Calculated properties

Q: What does DFT-r2SCAN give for ScPtAgAl (space group F-43m) (on the lattice of ScPtCuAl)?
A: The N(E) within ~0.2 eV of E_F is 0.410 states/eV per atom, the average Fermi velocity is 6.159 10⁵ m/s, the modulus of rigidity (Hill average) is 49.54 GPa, the Young's modulus (Voigt–Reuss–Hill average) is 137.2 GPa, the C11 is 233.4 GPa and the C12 is 180.9 GPa.

Q: What does DFT-HSE06 give for C₄H₁₂Br₄CuN₂ (space group C2/c)?
A: The computed minimum vertical gap between the valence and conduction bands is 2.09 eV.

Q: What does r²SCAN+rVV10 give for Si₃Ge(112) [P-4m2] [diamond structure (110)] deposited on mercuric fluoride (110) [Fm-3m]?
A: The work of separation is 3.59 J m⁻² and the shortest interfacial contact distance is 1.63 Å.

Q: What does r²SCAN+U give for NiMn₅(PO₄)₆ (space group R3)?
A: The electron effective mass m_n* (density of states) is 3.1 mₑ, the N_c at 300 K is 1.3e+20 per cm³, the spacing of the two lowest conduction bands in the spin channel of the CBM is 0.00 eV, the energy separation to the opposite-spin conduction band minimum is 1.01 eV, the effective mass of holes is 9.1 mₑ and the density of states effective mass of holes is 7.4 mₑ.

Task: estimate the DFT-HSE06 result for Sb_Sn in SrSnF₆ (space group P312) (1 in 6).
Answer: computed widest DOS gap near the Fermi level E_F 4.910 eV, computed highest occupied to lowest unoccupied eigenvalue gap 1.686 eV, total magnetic moment per cell 1 μ_B and highest spin moment of any atom 0.243 μ_B

Task: estimate the HSE06 with spin–orbit coupling result for conduction electrons in Ge₃Se₂S (space group C2/m).
Answer: maximum S²σ/τ at 300 K 13 ×10¹⁰ W/(m K² s), maximum S²σ/τ at 600 K 42 ×10¹⁰ W/(m K² s) and maximum S²σ/τ at 900 K 81 ×10¹⁰ W/(m K² s)

Q: What does DFT-r2SCAN give for Zr7Ni10 (space group Cmce)?
A: The Drude plasma energy ħΩ_p is 1.80 eV, the √⟨v_F²⟩ is 1.67 ×10⁵ m/s, the ρλ is 27.8 ×10⁻¹⁶ Ω m², the min. plasma freq. is 1.79 eV, the ω_p,max is 1.80 eV and the best-axis ρλ is 27.6 ×10⁻¹⁶ Ω m².

Q: What does DFT-HSE06 give for Al on Be's site in wurtzite BeTe (space group P63mc)?
A: The (−/+) charge transition level above the VBM is 2.29 eV and the (−/+) charge transition level below the CBM is 0.63 eV.

Q: What does DFT-r2SCAN give for BaCePt₂As₂ (space group P-3m1)?
A: The Ce-projected spin moment magnitude from a calculation with spin-orbit coupling is 0.81 μ_B and the net spin moment with SOC is 0.76 μB per formula unit.

Q: What does DFT-r2SCAN give for the (110) surface of La₄Pt₆O₁₉ (space group I23)?
A: The γ_surf is 1.50 J m⁻².

Q: What does DFT-r2SCAN give for CaRuAl₄ (space group Pmma)?
A: The stiffness matrix element C11 is 129 GPa, the stiffness matrix element C12 is 70.3 GPa, the stiffness matrix element C13 is 46.1 GPa, the stiffness matrix element C22 is 140 GPa, the stiffness matrix element C23 is 45.1 GPa and the stiffness matrix element C33 is 126 GPa.

Q: What does DFT-r2SCAN give for Ba₂IrNiO₆ (space group I4/mmm) (on the lattice of Sr2IrNiO6) (remark: without LO-TO splitting)?
A: The ω_max(Γ) is 772 cm^-1.